DFT results

Compound & Space group & Theory & Remark & Result \\
\hline
Pt$_4$ZnGa$_3$Ge$_4$ & P$\bar{4}$3m & HSE06 & - & volume of the unit cell (12 atoms) 212.0 Å³; volume per atom 17.67 Å³ \\
NpRh2Ge2 & I4/mmm & CHGNet 0.3.0 (machine-learned potential) & - & volume of the unit cell 180.0 Å³; number of formula units Z 2 \\
Cs$_2$WOBr$_2$Cl$_3$ & Fmm2 & r2SCAN & - & volume of the unit cell (36 atoms) 1131 Å³ \\
NbPt$_4$ & I4/m & HSEsol+SOC & - & volume of the unit cell (Z = 2) 151.0 Å³; volume per atom 15.10 Å³ \\
full-Heusler YPd$_2$Sn & - & BEEF-vdW & - & volume of the unit cell (Z = 4) 319.4 Å³; volume per atom 19.96 Å³ \\
Sr$_2$FeTaO$_6$ & P4/mmm & r²SCAN+U & - & volume of the unit cell 261.0 Å³; number of atoms in the cell 20; volume per atom 13.05 Å³ \\
InAl4GaAs6 & P3m1 & PBEsol & doubtful & volume of the unit cell 284.5 Å³; number of atoms in the cell 12 \\
ScInAl$_2$N$_4$ & C2/m & PET-OMat-S (machine-learned potential) & - & volume of the unit cell (16 atoms) 165.0 Å³; volume per atom 10.31 Å³ \\
ZrSn$_3$Se$_8$ & P$\bar{3}$m1 & PBE+D3(BJ) & - & volume of the unit cell (Z = 1) 302.6 Å³ \\
CuInAu$_2$Sn$_2$ & R3m & PBEsol & - & volume of the unit cell (hexagonal axes, 18 atoms) 392.9 Å³; volume per atom 21.83 Å³ \\
Co$_3$CuN & Pm$\bar{3}$m & revTPSS & - & volume of the unit cell 50.60 Å³; number of formula units Z 1 \\
TiGa$_2$Sn$_2$ & P4/mmm & r2SCAN & - & volume of the unit cell (5 atoms) 106.2 Å³ \\
Pd$_6$Au$_2$Ag & C2/m & r2SCAN & - & volume of the unit cell (Z = 2) 282.8 Å³ \\
Ta$_2$W$_3$Ru$_4$ & P$\bar{3}$m1 & HISS & - & volume of the unit cell (Z = 1) 138.7 Å³ \\
Cs$_2$RuO$_2$F$_4$ & C2/m & r2SCAN & - & volume of the unit cell 335.9 Å³; number of formula units Z 2 \\
NbV$_2$Mo & F$\bar{4}$3m & LDA & - & volume of the unit cell (16 atoms) 230.7 Å³ \\
FeNiAu2 & P4mm & PBEsol & - & volume of the unit cell 56.11 Å³; number of formula units Z 1 \\
MgLa$_3$Pt$_2$AuIn$_2$ & Amm2 & PBEsol & - & volume of the unit cell 422.1 Å³; number of atoms in the cell 18; volume per atom 23.45 Å³ \\
Gd$_2$Co$_{12}$P$_7$ & P$\bar{6}$ & PBE+U & - & volume of the unit cell (Z = 1) 254.1 Å³ \\
chalcopyrite CdGeP$_2$ & I$\bar{4}$2d & r²SCAN+D3 & - & volume of the unit cell 353.9 Å³; number of atoms in the cell 16; volume per atom 22.12 Å³ \\
PbHCl & P6$_3$/mmc & PBE & - & volume of the unit cell 124.4 Å³; number of formula units Z 2 \\
Mg$_2$LaTaO$_6$ & R$\bar{3}$ & N12 & - & volume of the unit cell (hexagonal axes, 30 atoms) 376.1 Å³ \\
CsCl-type ScAg & - & revPBE & - & volume of the unit cell 41.36 Å³; number of formula units Z 1; volume per atom 20.68 Å³ \\
Ba2PdCuSb2 & P-6m2 & mBEEF & - & volume of the unit cell (Z = 1) 178.0 Å³ \\
Ti$_3$Co$_5$ & P4/mmm & EAM (force field) & - & volume of the unit cell 106.4 Å³; number of atoms in the cell 8 \\
Mn$_3$CoNi$_{12}$ & P4/mmm & r2SCAN & - & volume of the unit cell 176.6 Å³; number of formula units Z 1; volume per atom 11.04 Å³ \\
Sc$_{12}$Cu$_6$Sn & Im$\bar{3}$ & r2SCAN & - & volume of the unit cell 767.2 Å³; number of formula units Z 2 \\
BaC$_2$O$_2$N$_4$·3H$_2$O & Pnma & r²SCAN+rVV10 & - & volume of the unit cell 780.5 Å³; number of formula units Z 4; volume per atom 10.84 Å³ \\
YCoP$_2$ & I$\bar{4}$m2 & HSE06 & - & volume of the unit cell (8 atoms) 128.9 Å³ \\
HfCuSi2 & P4/nmm & r2SCAN & - & volume of the unit cell (Z = 2) 120.6 Å³; volume per atom 15.07 Å³ \\
C$_4$H$_6$N$_2$Se$_2$Ge & Pmmn & rVV10 & doubtful: it relaxed to a cell whose proportions differ from the given one's by over 8% & volume of the unit cell (Z = 2) 418.4 Å³ \\
Zr$_3$Ti$_3$AgIn & R3 & r²SCAN+D3(BJ)-ATM & - & volume of the unit cell (hexagonal axes, Z = 3) 464.3 Å³; volume per atom 19.35 Å³ \\